DFT results

Q: What does HSE06 give for MgHTe (space group C2/m)?
A: The calculated band gap Eg is 3.58 eV.

Q: What does r2SCAN+SOC give for VRh (space group Cmmm)?
A: The V orbital moment for magnetization along the b axis is -0.002 μB and the vanadium orbital moment m_orb for S ∥ c is -0.001 μB.

Q: What does r²SCAN give for Hg3TeO6 (space group Ia-3)?
A: The calculated minimum direct band gap with spin-orbit coupling is 1.61 eV.

Task: estimate the MACE-MPA-0 (machine-learned potential) result for Ni2Cu3 (space group C2/m).
Answer: Voigt–Reuss–Hill shear modulus 61.68 GPa, E_Hill 163.0 GPa, ν (Hill average) 0.321, longitudinal sound speed in the polycrystalline material 5.132 km s⁻¹, transverse wave speed cT in a polycrystalline solid 2.634 km s⁻¹ and Debye characteristic temperature from elastic data 389.1 K

Task: estimate the r²SCAN result for LaPtGe (space group I41md).
Answer: ω_max 231 cm-1, average phonon frequency 113 cm-1, Debye temperature ΘD based on the mean phonon frequency ⟨ω⟩ 216 K, largest phonon DOS gap 74 cm-1, energy of zero-point lattice vibrations 21.0 meV atom⁻¹ and constant-volume specific heat capacity at 298 K 0.178 J/g·K

Q: What does HISS give for Nb5MnAu4 (space group P4/mmm)?
A: The volume per atom is 16.7 Å^3/atom.

Task: estimate the r2SCAN+rVV10 result for Al(NO3)2F (space group R-3).
Answer: volume per atom 11.6 Å^3/atom

Q: What does r²SCAN give for ScTa2Os5B2 (space group P4/mbm)?
A: The bulk modulus is 295 GPa.

Q: What does r²SCAN give for La5Mg4Sn (space group P4/mmm)?
A: The density of states at the Fermi level with spin-orbit coupling is 0.86 per eV per atom.

Experimentally, ZrO2 (fluorite, Fm-3m) has a zone-centre LO phonon of 680 cm⁻¹.
Task: estimate the r²SCAN result for orthorhombic-I ZrO2 (space group Pbca).
Answer: highest polar LO phonon frequency 787 cm-1

Task: estimate the r2SCAN+rVV10 result for KBr2Cl4 (space group I-42d).
Answer: E_form -0.70 eV atom⁻¹

Task: estimate the PBEsol result for TiV2C3 (space group P-3m1).
Answer: net magnetic moment μ 0.00 μ_B/atom